{"formula": "Ag2BeSnSe4", "sg": "I-4", "case": "Nd on Ag's site, site 2c at 0 0.5 0.25", "xc": "r²SCAN+rVV10 with HSE06 band edges", "remark": "further charges may be stable; 4f levels left out", "(1+/2+) level relative to the valence band maximum [eV]": 1.03, "(1+/2+) level's depth below the conduction band minimum [eV]": 0.41, "(0/1+) level relative to the valence band maximum [eV]": 1.05, "(0/1+) level's depth below the conduction band minimum [eV]": 0.38}
{"formula": "tetragonal Cu2BiPrO2Se2", "sg": "P4mm", "xc": "r2SCAN meta-GGA", "closest Bi–O contact distance [Å]": 2.30, "closest Pr–O contact distance [Å]": 2.39, "closest Cu–Se contact distance [Å]": 2.47}
{"formula": "orthorhombic ZnMg2Se2S", "sg": "Cmc21", "case": "V_{S}", "xc": "r²SCAN with HSE06 band edges", "(0/2+) level relative to the valence band maximum [eV]": 1.73, "(0/2+) level's depth below the conduction band minimum [eV]": 1.81, "(1-/0) level relative to the valence band maximum [eV]": 3.35, "(1-/0) level's depth below the conduction band minimum [eV]": 0.19}
{"formula": "TlBi4F13", "sg": "I-4", "xc": "r2SCAN meta-GGA", "electric field gradient Vzz at Tl [×10²¹ V/m²]": -11.6, "EFG asymmetry parameter η at the Tl site": 0.00, "electric field gradient Vzz at Bi [×10²¹ V/m²]": -28.9, "EFG asymmetry parameter η at the Bi site": 0.33, "Bi quadrupolar coupling magnitude [MHz]": 295, "highest NQR transition frequency for Bi [MHz]": 48.7}
{"formula": "Be2AlF7", "sg": "C2", "case": "(001) surface", "xc": "r2SCAN meta-GGA", "surface energy γ [J/m2]": 0.88}
{"formula": "Li2MgSi", "sg": "P-43m", "case": "interstitial Li", "xc": "r²SCAN with HSE06 band edges", "(0/1+) level relative to the valence band maximum [eV]": 0.48, "(0/1+) level's depth below the conduction band minimum [eV]": 0.02}
{"formula": "Ta3Fe5", "sg": "Cmmm", "xc": "PET-OMat-S (machine-learned potential)", "E_f [eV atom⁻¹]": -0.12}
{"formula": "triclinic Tl2Mn(H2P2O7)2·2H2O", "sg": "P-1", "xc": "r²SCAN+U and HSE06", "highest polar longitudinal optical phonon frequency [1/cm]": 3441}